At the DFT (r2SCAN) level, BaAu2Al2 (I4/mmm) shows a real part of the dielectric constant at a wavelength of 633 nm of -5.1 and an Im(ε) at 633 nm of 25.
According to DFT (r2SCAN), HfPdAs (I4/mmm) has a real part of the dielectric constant at a wavelength of 633 nm of 6.8 and an Im(ε) at 633 nm of 17.
At the r2SCAN+rVV10 level, Sr2InBiN (P4/mmm) shows a real part of the dielectric constant at a wavelength of 633 nm of 2.6 and an Im(ε) at 633 nm of 21.
According to DFT (r2SCAN), Rh4IrZn (Pmmm) has a real part of the dielectric constant at a wavelength of 633 nm of -33 and an Im(ε) at 633 nm of 33.
According to DFT (r2SCAN), Ti2S (Pnma) has a real part of the dielectric constant at a wavelength of 633 nm of -2.3 and an Im(ε) at 633 nm of 24.
According to DFT (r2SCAN), La3Pd2Pt (Cmmm) has a real part of the dielectric constant at a wavelength of 633 nm of 5.9 and an Im(ε) at 633 nm of 17.
According to DFT (r2SCAN), HfCo4Zn (F-43m) has a real part of the dielectric constant at a wavelength of 633 nm of -4.8 and an Im(ε) at 633 nm of 23.
At the DFT (r2SCAN) level, NbRhAuZn (P4mm) shows a real part of the dielectric constant at a wavelength of 633 nm of -6.3 and an Im(ε) at 633 nm of 24.
At the DFT (r2SCAN) level, MgRhAuZn (Pmmm) shows a real part of the dielectric constant at a wavelength of 633 nm of -2.6 and an Im(ε) at 633 nm of 16.
At the DFT (r2SCAN) level, Ni2Si (P-62m) shows a real part of the dielectric constant at a wavelength of 633 nm of -2.9 and an Im(ε) at 633 nm of 21.
At the r2SCAN+rVV10 level, InSnSe2 (R-3m) shows a real part of the dielectric constant at a wavelength of 633 nm of 14 and an Im(ε) at 633 nm of 18.
At the DFT (r2SCAN) level, Zr4NbNi5Sn5 (R3m) shows a real part of the dielectric constant at a wavelength of 633 nm of 21 and an Im(ε) at 633 nm of 23.
At the DFT (r2SCAN) level, TaNb2Pd8 (C2/m) shows a real part of the dielectric constant at a wavelength of 633 nm of 8.5 and an Im(ε) at 633 nm of 27.
According to r2SCAN+rVV10, KNaAsSe3 (Cmcm) has a real part of the dielectric constant at a wavelength of 633 nm of 4.6 and an Im(ε) at 633 nm of 1.2.
At the DFT (r2SCAN) level, Ca4Au2Ge (R-3m) shows a real part of the dielectric constant at a wavelength of 633 nm of -7.4 and an Im(ε) at 633 nm of 20.
According to DFT (r2SCAN), CaMg5Ag2 (Immm) has a real part of the dielectric constant at a wavelength of 633 nm of -18 and an Im(ε) at 633 nm of 10.
According to DFT (r2SCAN), ScZrAu2 (Pm) has a real part of the dielectric constant at a wavelength of 633 nm of -2.1 and an Im(ε) at 633 nm of 18.
At the DFT (r2SCAN) level, LaCuGaAl (R3m) shows a real part of the dielectric constant at a wavelength of 633 nm of 2.6 and an Im(ε) at 633 nm of 16.
At the DFT (r2SCAN) level, Ti2W2Mn (I4/mmm) shows a real part of the dielectric constant at a wavelength of 633 nm of 4.3 and an Im(ε) at 633 nm of 24.
According to r2SCAN+rVV10, Bi2Sn2Te5 (P-3m1) has a real part of the dielectric constant at a wavelength of 633 nm of 7.3 and an Im(ε) at 633 nm of 37.
According to DFT (r2SCAN), NaZn13-type LaCo13 has an Im(ε) at 633 nm of 23.
According to DFT (r2SCAN), Y2Fe3Ir (P63/mmc) has a real part of the dielectric constant at a wavelength of 633 nm of -3.5 and an Im(ε) at 633 nm of 19.
According to DFT (r2SCAN), DyAuGe (P63mc) has a real part of the dielectric constant at a wavelength of 633 nm of 24 and an Im(ε) at 633 nm of 35.
According to DFT (r2SCAN), Sr2Ag3 (Immm) has a real part of the dielectric constant at a wavelength of 633 nm of -9.1 and an Im(ε) at 633 nm of 7.7.